Computed values

Compound & Symmetry & Case & Theory & Result \\
\hline
NiCaSi2 & P6_3/mmc & +1% [0001] uniaxial strain & r2SCAN meta-GGA & density of states within about 0.2 eV of the Fermi level 0.293 states/eV per atom; energy relative to the unstrained cell 0.570 meV/atom; uniaxial stress, positive in tension 1.039 GPa \\
ordered Hf2Mo0.5W0.5Pb & P4/mmm & - & HSE06 hybrid DFT & density of states within about 0.2 eV of the Fermi level 0.307 states/eV per atom \\
MoRe2Se2Te4 & P3m1 & - & TASK & density of states within about 0.2 eV of the Fermi level 0.329 states/eV per atom; spin polarisation near the Fermi level 78.80 %; largest spin moment on one atom 1.194 μB \\
Al2Pd & Fm-3m & - & r2SCAN+D3(BJ)-ATM & density of states within about 0.2 eV of the Fermi level 0.365 states/eV per atom; mean Fermi velocity 11.12 10⁵ m/s \\
BiTi3 & Pm-3n & - & SCAN+rVV10 & density of states within about 0.2 eV of the Fermi level 1.671 states/eV per atom \\
Sm2SbO2 & I4/mmm & - & r2SCAN meta-GGA & density of states within about 0.2 eV of the Fermi level 1.179 states/eV per atom; spin polarisation near the Fermi level 88.92 %; largest spin moment on one atom 5.036 μB \\
Au3ZnAl2 & P4/mmm & on the lattice of Ni3ZnAl2 & DFT-LDA & density of states within about 0.2 eV of the Fermi level 0.181 states/eV per atom \\
Pt2MoZr3 & P4/mmm & - & r2SCAN meta-GGA & density of states within about 0.2 eV of the Fermi level 0.813 states/eV per atom; Drude plasma energy (mean over directions) 4.688 eV; Drude plasma energy (in the basal plane) 4.876 eV; Drude plasma energy (along c) 4.285 eV; resistivity times mean free path, ρλ (mean over directions) 10.90 10⁻¹⁶ Ω m²; resistivity times mean free path, ρλ (in the basal plane) 9.626 10⁻¹⁶ Ω m² \\